DFT results

Calculations on F12 Mn1 Sr2 Zn2 (P-1) with PBE+U yield a unit cell volume of 239.7 Å³ and a number of formula units Z of 1.
Calculations on NbTi5C6 (P-3m1) with r2SCAN+SOC yield a cell volume of 124.0 Å³ and a number of formula units Z of 1.